We ran r²SCAN+rVV10 on PbTl2S3 [Immm] and found that its E_above_hull is 38 meV atom⁻¹, its cohesive energy per atom is 3.25 eV/atom, its density of states at the Fermi level is 0.38 per eV per atom, its bare linear specific-heat coefficient γb is 5.34 mJ/(mol K²), its theoretical density is 7.96 g cm⁻³ and its energy of formation including the spin-orbit interaction is -0.332 eV/atom.